| Crystal | Symmetry | Functional | Volume of the unit cell [Å³] | Number of formula units Z | Volume per atom [Å³] |
|---|---|---|---|---|---|
| sodium lithium iodide (NaLi3I4) | Pm-3m | PBE | 236.9 | 1 | 29.61 |